When Mn₂SnSeS₂ (No. 12) is calculated with PET-OMat-S (machine-learned potential) (remark: not the ground state), the bulk modulus is 30 GPa.
When CoHoSi₂ (No. 63) is calculated with DFT-r2SCAN, the bulk modulus is 137 GPa.
When Zn₇Cu (No. 225) is calculated with DFT-r2SCAN, the bulk modulus is 99 GPa.
When Ga₆Ba₂SiGe (No. 39) ((2+2) SL) is calculated with PET-MAD-S 1.6 (machine-learned potential), the bulk modulus is 51 GPa.